First-principles data

formula; space group; system; theory; theoretical band gap [eV]
AlSr2AsO6; Fm-3m; +2% axial strain in the [111] direction; HSE03; 2.79
TlRbSe; P3m1; -; HSE06; 1.98